Calculated properties

When BaIrCuZn (R3m) is calculated with HSE, the average DOS within approximately ±0.2 eV of the Fermi level is 0.383 states/eV per atom and the Fermi velocity averaged over the Fermi surface is 5.752 10⁵ m/s.
We ran r²SCAN+rVV10 on Al2 Br8 Rb1 Tl1 (#148) (remark: has imaginary modes) and found that its minimum phonon frequency (negative if imaginary) is -15 1/cm, its max. phonon frequency is 433 1/cm and its zone-center wavenumber ν_LO of the highest longitudinal mode is 433 1/cm.